Simulation summary

compound, space group, system, theory, result
HgZn₂SeTe₂, Imm2, +1% [010] uniaxial strain, GGA-PBEsol, lowest zone-center optical phonon frequency (negative if imaginary) 28.88 cm^-1
SbSAt, P2₁/m, -, r²SCAN, lowest zone-center optical phonon frequency (negative if imaginary) 30.37 cm^-1; average high-frequency dielectric constant 8.427; static refractive index n(0) averaged over directions 2.903
Cd3SnSe4, I-42m, -, HSEsol, lowest zone-center optical phonon frequency (negative if imaginary) 33.49 cm^-1
KVCl₆, F-43m, -, MACE-MPA-0 (machine-learned potential), lowest zone-center optical phonon frequency (negative if imaginary) -31.06 cm^-1